Nb₅VAl₂ (I4/mmm) by r2SCAN+rVV10 → cell volume V (Z = 2) 268.0 Å³
GeSiO₄ (Pmmm) by MACE-MPA-0+D3(BJ) (machine-learned potential) → unit-cell volume 104.8 Å³, number of formula units Z 2
CoAl (cobalt monoaluminide) (R3̄m) by DFT-PBE → unit cell volume (hexagonal axes) 74.27 Å³, number of formula units Z 3, volume per atom 12.38 Å³
SnTe (stannous telluride) (Cmcm) by optB88-vdW → unit cell volume (8 atoms) 319.9 Å³
YCr₃O₉ (P1) by r2SCAN+U → unit cell volume 684.3 Å³, number of formula units Z 4, volume per atom 13.16 Å³
Ba13Pd2Pt5 (C2/m) by r2SCAN+rVV10 → unit cell volume 1724 Å³, number of formula units Z 2, volume per atom 43.11 Å³
K₃La₂BiTe₆ (C2/m) by r2SCAN+rVV10 → volume of the conventional unit cell 906.5 Å³, number of atoms in the cell 24
MgZnO₂ (Fmm2) by MACE-MPA-0 (machine-learned potential) → unit-cell volume (64 atoms) 786.6 Å³
Mn₃Co (Pmmn) by DFT-HSE06 → volume of the conventional unit cell 79.78 Å³, number of formula units Z 2
RbLiNpBr₆ (P3̄1c) by r2SCAN+rVV10 → unit cell volume (Z = 2) 645.7 Å³
ZrO₂ (zirconium(IV) oxide) (P6̄2m) by DFT-r2SCAN → unit cell volume (Z = 3) 89.91 Å³, volume per atom 9.990 Å³
Rh₂PtSn (P4/mmm) by DFT-r2SCAN → cell volume (4 atoms) 61.86 Å³, volume per atom 15.46 Å³